compound & symmetry & functional & result \\
\hline
rhombohedral Lu$_{5}$C & R-3m, No. 166 & SG4 & volume of the conventional unit cell (hexagonal axes) 436.3 Å³; number of formula units Z 3; volume per atom 24.24 Å³ \\
orthorhombic titanium pyrophosphate (TiP$_{2}$O$_{7}$) & Fdd2, No. 43 & r²SCAN+rVV10 & volume of the conventional unit cell (Z = 8) 1008 Å³ \\